crystal & symmetry & theory & result \\
\hline
Li$_3$FeAl$_2$O$_6$ & C2/m, #12 & r2SCAN+U & calculated least direct gap 2.76 eV \\
MgCd$_2$As$_2$ & P$\bar{3}$m1, #164 & HSE06 & calculated least direct gap 0.55 eV; calculated band gap with spin-orbit coupling 0.43 eV \\
CuPdSbSe$_3$ & P2$_1$2$_1$2$_1$, #19 & HSE06 & calculated least direct gap 1.10 eV; calculated band gap with spin-orbit coupling 1.02 eV; calculated least direct gap with spin-orbit coupling 1.04 eV \\
MgZn$_2$Se$_3$ & Imm2, #44 & r2SCAN & calculated least direct gap 2.29 eV \\